Computed values

Sc-Co-Pt-Zn compound Sc4Co2PtZn (space group R-3m, No. 166) | r²SCAN | Sc 3d partial density of states at the Fermi level per eV per Sc atom: 0.49 | Co 3d partial density of states at the Fermi level per eV per Co atom: 0.27 | Pt 5d partial density of states at the Fermi level per eV per Pt atom: 0.080 | Zn 3d partial density of states at the Fermi level per eV per Zn atom: 0.018
Ba-Au-In-Sn compound BaAuInSn2 (space group I4mm, No. 107) | r²SCAN | Ba 5d partial density of states at the Fermi level per eV per Ba atom: 0.26 | Au 5d partial density of states at the Fermi level per eV per Au atom: 0.094 | In 5s partial density of states at the Fermi level per eV per In atom: 0.035 | In 5p partial density of states at the Fermi level per eV per In atom: 0.29 | Sn 5s partial density of states at the Fermi level per eV per Sn atom: 0.070 | Sn 5p partial density of states at the Fermi level per eV per Sn atom: 0.40
V-Fe compound V3Fe (space group P4/mmm, No. 123) | r²SCAN | V 3d partial density of states at the Fermi level per eV per V atom: 0.63 | Fe 3d partial density of states at the Fermi level per eV per Fe atom: 0.28
Sm2Pt3Ge5 (space group Ibam) | r²SCAN | Sm 5d partial density of states at the Fermi level per eV per Sm atom: 0.29 | Pt 5d partial density of states at the Fermi level per eV per Pt atom: 0.19 | Ge 4s partial density of states at the Fermi level per eV per Ge atom: 0.047 | Ge 4p partial density of states at the Fermi level per eV per Ge atom: 0.18
Y-Pt-Al compound YPt3Al2 (space group P6_3/mmc, No. 194) | r²SCAN | Y 4d partial density of states at the Fermi level per eV per Y atom: 0.41 | Pt 5d partial density of states at the Fermi level per eV per Pt atom: 0.15 | Al 3p partial density of states at the Fermi level per eV per Al atom: 0.21
Y-Fe-Sn compound YFe6Sn6 (space group Immm, No. 71) | r²SCAN | Y 4d partial density of states at the Fermi level per eV per Y atom: 0.59 | Fe 3d partial density of states at the Fermi level per eV per Fe atom: 0.48 | Sn 5s partial density of states at the Fermi level per eV per Sn atom: 0.034 | Sn 5p partial density of states at the Fermi level per eV per Sn atom: 0.16
nickel zirconium telluride Ni2ZrTe3 (space group P2_1/m, No. 11) | r2SCAN+rVV10 | Ni 3d partial density of states at the Fermi level per eV per Ni atom: 1.03 | Zr 4d partial density of states at the Fermi level per eV per Zr atom: 0.49 | Te 5s partial density of states at the Fermi level per eV per Te atom: 0.013 | Te 5p partial density of states at the Fermi level per eV per Te atom: 0.48
Nb-Al-Sn compound Nb6AlSn (space group Amm2, No. 38) | r²SCAN | Nb 4d partial density of states at the Fermi level per eV per Nb atom: 0.57 | Al 3p partial density of states at the Fermi level per eV per Al atom: 0.26 | Sn 5s partial density of states at the Fermi level per eV per Sn atom: 0.015 | Sn 5p partial density of states at the Fermi level per eV per Sn atom: 0.17